- MgO2Zn (P4/mmm), -0.5% uniaxial strain along [110]: PBEsol on HSE06 bands with spin–orbit coupling 300 K electron mobility averaged over x, y and z 317.8 cm² V⁻¹ s⁻¹, electron mobility μe in the loading direction at room temperature 323.1 cm² V⁻¹ s⁻¹, mean electron mobility transverse to the applied stress at room temperature 315.1 cm² V⁻¹ s⁻¹
- Al2AsP (P-4m2): PBEsol on HSE06 bands with spin–orbit coupling 300 K electron mobility averaged over x, y and z 670.0 cm² V⁻¹ s⁻¹, mobility of electrons within the basal plane at room temperature 559.7 cm² V⁻¹ s⁻¹, μe along c at room temperature 890.6 cm² V⁻¹ s⁻¹, electron mobility μe in the loading direction at room temperature 890.6 cm² V⁻¹ s⁻¹, mean electron mobility transverse to the applied stress at room temperature 559.7 cm² V⁻¹ s⁻¹, 300 K hole mobility μp, avg. over crystal directions 160.4 cm² V⁻¹ s⁻¹
- GeSi3 (Cmcm), -0.75% biaxial strain in the (001) plane: PBEsol on HSE06 bands with spin–orbit coupling (remark: doubtful) 300 K electron mobility averaged over x, y and z 1129 cm² V⁻¹ s⁻¹, mean electron mobility in the plane of strain at room temperature 893.7 cm² V⁻¹ s⁻¹, electron mobility μ⊥ (perpendicular to the strained plane, T = 300 K) 1600 cm² V⁻¹ s⁻¹, 300 K hole mobility μp, avg. over crystal directions 1316 cm² V⁻¹ s⁻¹, average hole mobility in the strained plane at room temperature 1704 cm² V⁻¹ s⁻¹, 300 K hole mobility in the direction normal to the strained plane 539.8 cm² V⁻¹ s⁻¹
- silver aluminium sulfide (AgAlS2) (R-3m): PBEsol on HSE06 bands with spin–orbit coupling 300 K electron mobility averaged over x, y and z 218.2 cm² V⁻¹ s⁻¹, mobility of electrons within the basal plane at room temperature 217.3 cm² V⁻¹ s⁻¹, μe along c at room temperature 219.9 cm² V⁻¹ s⁻¹, mean electron mobility in the plane of strain at room temperature 217.3 cm² V⁻¹ s⁻¹, electron mobility μ⊥ (perpendicular to the strained plane, T = 300 K) 219.9 cm² V⁻¹ s⁻¹, 300 K hole mobility μp, avg. over crystal directions 34.48 cm² V⁻¹ s⁻¹
- GeS2 (I-42d): PBEsol on HSE06 bands with spin–orbit coupling 300 K electron mobility averaged over x, y and z 15.87 cm² V⁻¹ s⁻¹, mobility of electrons within the basal plane at room temperature 13.36 cm² V⁻¹ s⁻¹, μe along c at room temperature 20.90 cm² V⁻¹ s⁻¹, 300 K hole mobility μp, avg. over crystal directions 31.56 cm² V⁻¹ s⁻¹, in-plane (ab) hole mobility at room temperature 27.04 cm² V⁻¹ s⁻¹, hole mobility along the c axis at room temperature 40.59 cm² V⁻¹ s⁻¹
- AlGaIn2N4 (P-42m), -3% biaxial strain in the (001) plane: PBEsol on HSE06 bands with spin–orbit coupling 300 K electron mobility averaged over x, y and z 1262 cm² V⁻¹ s⁻¹, mean electron mobility in the plane of strain at room temperature 1261 cm² V⁻¹ s⁻¹, electron mobility μ⊥ (perpendicular to the strained plane, T = 300 K) 1264 cm² V⁻¹ s⁻¹, 300 K hole mobility μp, avg. over crystal directions 57.98 cm² V⁻¹ s⁻¹, average hole mobility in the strained plane at room temperature 60.76 cm² V⁻¹ s⁻¹, 300 K hole mobility in the direction normal to the strained plane 52.41 cm² V⁻¹ s⁻¹